| Compound | Symmetry | Functional | Remark | Magnetic moment [μB/formula unit] |
|---|---|---|---|---|
| B2 FeCo | Pm-3m | OFR2 | - | 4.6 |
| orthorhombic TmRuZn | Pnma | r²SCAN | 4f moments left out | 0.00 |
| orthorhombic LiBi3 | Pmmm | r²SCAN | - | 0.00 |
| triclinic AuHf7O16 | P1 | r²SCAN | the magnetic order is undecided | 1.00 |
| orthorhombic MnFeIrNi5 | Pmm2 | PBE | another spin order may be lower | 8.66 |
| orthorhombic NiSiSe | Pca21 | PBE | - | 0.00 |
| Ni2TaTe2 | C2/m | r2SCAN+rVV10 | - | 0.00 |
| orthorhombic VO2F | Cmcm | r2SCAN+rVV10 | - | 0.00 |
| half-Heusler HfPdSn | - | r²SCAN | - | 0.00 |
| FeGa2Se2S2 | C2 | r²SCAN | - | 0.00 |
| tetragonal Li6MgO4 | P42/nmc | r²SCAN | - | 0.00 |
| hexagonal U5IrTe3 | P63/mcm | PBE | - | 7.18 |
| VPt4Se8Te2 | P3m1 | optB88-vdW | another spin order may be lower | 1.44 |
| clinopyroxene NaTiSi2O6 | - | PBE | - | 1.0 |
| full-Heusler Co2MnGa | - | LDA | - | 4.04 |
| rhombohedral CoO2 | R-3m | vdW-DF2 | other calculations of this phase find no net moment | 0.87 |
| Sn2IrO6 | Pmn21 | r2SCAN+rVV10 | the magnetic order is undecided | 0.15 |
| monoclinic NiPdPt2Co4O8 | C2/m | PBEsol | doubtful | 0.44 |
| tetragonal Ba4LaBiSe4 | I4/m | r²SCAN | - | 0.00 |
| BaPdGe3 | I4mm | r²SCAN | - | 0.00 |
| cubic Rb2CaMgF6 | Fm-3m | r²SCAN | - | 0.00 |
| hexagonal BaHgO2 | P6322 | r²SCAN | - | 0.00 |
| orthorhombic KCuZnTe2 | Cccm | r²SCAN | - | 0.00 |
| rhombohedral LiCuFe4O8 | R3m | r²SCAN | - | 11.99 |
| ThPo7O16 | Fm-3m | r²SCAN | - | 0.00 |
| monoclinic Na2HgSe2 | C2/m | r2SCAN+rVV10 | - | 0.00 |
| cubic Mn4N | Pm-3m | PW91 | doubtful | 1.53 |
| tetragonal MnFePt2 | I-4m2 | AM05 | - | 0.48 |
| K2WBr6 | I4/m | r2SCAN+U+rVV10 | - | 0.00 |
| BiGeO2(AsO4) | P1 | HSE06 | - | 0.00 |
| cubic NbCo2Pt | Fm-3m | PBEsol | another spin order may be lower | 0.70 |
| α-NaFeO2-type SrHfN2 | R-3m | r²SCAN | - | 0.00 |